Calculated properties

DFT-r2SCAN run on InNi6P (space group R-3m, No. 166) finished: volume = 11.6 Å³ per atom
DFT-r2SCAN run on ZnCuSe2 (space group R3m, No. 160) finished: volume = 21.4 Å³ per atom